DFT results

Calculations on monoclinic Mg1 Ni1 O6 Si2 (P2<sub>1</sub>/c) with r²SCAN+U yield a net magnetic moment of 0.00 μB/atom. Calculations on the (11-20) surface of CoNi3 (R-3m) (7.3 Å film) with hybrid DFT (HSE06) yield a net magnetic moment of 1.12 μB/atom. Calculations on tetragonal Cl2 Cs2 F4 Rh1(100) (I4/mmm) (slab thickness = 3.5 Å) with DFT-PBEsol yield a net magnetic moment of 0.11 μB/atom. With r²SCAN+U, we obtain for Ti2O2(PO4) (C2/m) a net magnetic moment of 0.00 μB/atom.